Q: What does DFT-r2SCAN give for YInGaSn (space group Pmmm, No. 47)?
A: The states at Fermi level with spin-orbit coupling is 0.39 per eV per atom.

Q: What does DFT-r2SCAN give for MgAl2O4 (space group P2_1/c, No. 14)?
A: The depth of the self-trapped hole's level is 2.45 eV and the hole self-trapping energy is 1.046 eV.

Q: What does DFT-r2SCAN give for V13Fe3 (space group Amm2, No. 38)?
A: The magnetisation is 0.061 T and the spin polarisation at Fermi level is -20 %.

Q: What does DFT-PBEsol give for BeCdHgTe3 (space group Cm, No. 8) (remark: without LO-TO splitting)?
A: The top optical phonon is 443 cm-1.

Q: What does a calculation of effective masses (r²SCAN on HSE06's structure, without spin-orbit coupling) give for chalcopyrite BeSiAs2?
A: The distance from the holes' edge to the other spin's is 0.00 eV.

Task: estimate the DFT-r2SCAN result for TmP5 (space group P2_1/m, No. 11) (300 K).
Answer: median free path (heat carriers) 90 nm, median speed (heat carriers) 2.9 km/s and median lifetime (heat carriers) 25 ps

Task: estimate the DFT-r2SCAN result for CaLa4Si3O13 (space group P6_3, No. 173) (600 K).
Answer: frequency below which heat is carried in 100 nm grains (50%) 54 cm-1 and frequency below which heat is carried in 100 nm grains (90%) 309 cm-1

Task: estimate the TASK result for Cu3VSSe3 (space group R3m, No. 160).
Answer: hole mass (harmonic mean over directions) 0.687 m_e

Q: What does r²SCAN+rVV10 give for Ag(BF4)2 (space group C2/m)?
A: The electron mass (at 7° from a) is 25 m_e.

Task: estimate the r²SCAN+SOC result for holes in Li4P2S6 (space group P-3m1).
Answer: Seebeck coefficient at 900 K (doping 1e+18 per cm³) 680 μV/K, Seebeck coefficient at 900 K (doping 1e+19 per cm³) 481 μV/K, Seebeck coefficient at 900 K (doping 1e+20 per cm³) 286 μV/K and Seebeck coefficient at 900 K (doping 1e+21 per cm³) 108 μV/K

Q: What does mBJ give for hexagonal ZnSe ((11-20) in-plane biaxial strain of +2%, no out-of-plane cell relaxation)?
A: The theoretical smallest direct gap is 2.615 eV.
In experiments on unstrained ZnSe (wurtzite, P63mc), the band gap is 2.8 eV (0 K, direct).

Q: What does r²SCAN+rVV10 with HSE06 band edges give for CdSiAs2(101) grown on TaRuSb(110)?
A: The valence offset (film less substrate) is -0.19 eV and the conduction offset (film less substrate) is 0.01 eV.

Q: What does SevenNet-l3i5 (machine-learned potential) give for TaN (space group I4_1md, No. 109) (biaxial ε∥ = +2.4%, (001) plane)?
A: The energy relative to the unstrained cell is 27.72 meV/atom and the mean in-plane stress, positive in tension is 16.37 GPa.

Task: estimate the r²SCAN+rVV10 result for C22H14Br2N2 (space group Pnc2, No. 30).
Answer: energy of formation 0.06 eV/atom

Task: estimate the r²SCAN+rVV10 result for La4YSb5 (space group I4/m).
Answer: elastic constant (C16) 19.5 GPa

Q: What does DFT-r2SCAN give for W substituting for Si (site 2 of 2) in Pd2Si (space group P31m) (1 in 9)?
A: The density of states within about 0.4 eV of the Fermi level is 0.230 states/eV per atom.